DFT results

According to r2SCAN, platinum copper germanide (Pt6Cu5Ge) (space group No. 65) has a mean Bader effective charge QB of Pt of -0.47 e, a mean Bader effective charge QB of Cu of 0.40 e and a mean Bader effective charge QB of Ge of 0.82 e. According to r2SCAN with HSE06 band edges, a Nb antisite on the Dy site in tetragonal dysprosium niobate (remark: further charges may be stable) has a N_unpaired (excluding 4f, q = +2) of 0.00, a N_unpaired (excluding 4f, q = +1) of 1 and a N_unpaired (excluding 4f, q = 0) of 2.